With r²SCAN, we obtain for monoclinic YHf₂Zr₃N₆ [C2/m] a mean Bader charge (Y) of 1.79 e, a mean Bader charge (Hf) of 2.14 e, a mean Bader charge (Zr) of 1.95 e and a mean Bader charge (N) of -1.99 e.
With r²SCAN, we obtain for cubic SrLaAgZn [F4̄3m] a mean Bader charge (Sr) of 1.26 e, a mean Bader charge (La) of 1.23 e, a mean Bader charge (Ag) of -1.35 e and a mean Bader charge (Zn) of -1.15 e.